First-principles data

We ran r2SCAN on NbVB4 (space group P6/mmm) and found that its cell volume V (Z = 1) is 51.00 Å³. When monoclinic HNb6Si4 (space group #6) is calculated with r2SCAN, the cell volume V is 160.6 Å³ and the number of formula units Z is 1. When C24H15F6O8NS8 (space group P-1) is calculated with r2SCAN+D3(BJ), the cell volume V is 644.4 Å³ and the number of atoms in the cell is 62. We ran r2SCAN+rVV10 on monoclinic BeCs2P2Se6 (space group #15) and found that its cell volume V (Z = 4) is 1272 Å³. When orthorhombic GdNi (space group #63) is calculated with HSE06, the cell volume V is 164.7 Å³ and the number of atoms in the cell is 8. When Ga4AsN3 (space group Cm) is calculated with PBEsol, the cell volume V is 221.5 Å³ and the number of formula units Z is 2. When HfIrCu (space group Cmcm) is calculated with r2SCAN+rVV10, the cell volume V (12 atoms) is 190.7 Å³. We ran r2SCAN on monoclinic Lu3O6Y (space group #8) and found that its cell volume V (Z = 2) is 257.8 Å³.